[HSE] In2Se2S [I4_1md, #109]: birefringence at 248 nm on HSE06's bands = 0.151, refractive index at 248 nm on HSE06's bands = 2.89